Simulation summary

MoSe2 (space group R-3m)
functional: r²SCAN+rVV10
lowest optical phonon at the zone centre (negative if imaginary): 157.7 cm⁻¹

In4Se5S (space group Pm)
functional: DFT (PBEsol)
lowest optical phonon at the zone centre (negative if imaginary): 26.60 cm⁻¹

Ga2NSb (space group Pmc21, orthorhombic), external pressure of 4 GPa
functional: DFT (PBEsol)
lowest optical phonon at the zone centre (negative if imaginary): 26.93 cm⁻¹

ordered GaP0.8Sb0.2 (space group Imm2, orthorhombic), (100) in-plane biaxial strain of +1%
functional: DFT (PBEsol)
lowest optical phonon at the zone centre (negative if imaginary): 55.23 cm⁻¹

ThTeF2 (space group Pmmn), -0.8% uniaxial strain along [001]
functional: HSE06 hybrid DFT
lowest optical phonon at the zone centre (negative if imaginary): 63.49 cm⁻¹

Cd3S2Se (space group Immm, orthorhombic)
functional: HSE06 hybrid DFT
lowest optical phonon at the zone centre (negative if imaginary): 57.66 cm⁻¹

Al5N2PAs2 (space group R3m, rhombohedral)
functional: r2SCAN meta-GGA
lowest optical phonon at the zone centre (negative if imaginary): 58.87 cm⁻¹

BaCu2O2 (space group I41/amd, tetragonal)
functional: HSE06 hybrid DFT
lowest optical phonon at the zone centre (negative if imaginary): 59.34 cm⁻¹

CdZn3S3Se (space group R3m, rhombohedral), +3% shear, axes [0001] and [11-20]
functional: r2SCAN meta-GGA
lowest optical phonon at the zone centre (negative if imaginary): 40.80 cm⁻¹

NbTe (space group P-6m2, hexagonal)
functional: r2SCAN meta-GGA
lowest optical phonon at the zone centre (negative if imaginary): 226.8 cm⁻¹

1:2 ordered perovskite Ba3CaTa2O9, +3% shear, axes [1-100] and [11-20]
functional: DFT (PBEsol)
lowest optical phonon at the zone centre (negative if imaginary): -45.55 cm⁻¹
mean electronic relative permittivity: 4.624
long-wavelength refractive index (mean over directions): 2.150

ScNi5 (space group F-43m, cubic), under biaxial strain of +1.6% in the (111) plane, other dimensions fixed
functional: PET-OMAD-S (machine-learned potential)
lowest optical phonon at the zone centre (negative if imaginary): 97.79 cm⁻¹

rutile SnO2 (space group P42/mnm), -3% uniaxial strain along [001], other dimensions held
functional: MACE-MPA-0 (machine-learned potential)
lowest optical phonon at the zone centre (negative if imaginary): 89.18 cm⁻¹

NiAs-type PtSn
functional: PET-OMAD-S (machine-learned potential)
lowest optical phonon at the zone centre (negative if imaginary): 79.75 cm⁻¹

RbSnAs (space group R3m, rhombohedral)
functional: DFT (PBEsol)
lowest optical phonon at the zone centre (negative if imaginary): 60.80 cm⁻¹

stannite-type Cu2ZnGeTe4, ε_[100] = -1.5%, uniaxial
functional: DFT (PBEsol)
lowest optical phonon at the zone centre (negative if imaginary): 50.90 cm⁻¹